First-principles data

compound	symmetry	method	orbital contribution to the V magnetic moment with spins oriented along the c axis [μB]
Nb2VSe2S4	P3m1, no. 156	r2SCAN with spin–orbit coupling	-0.009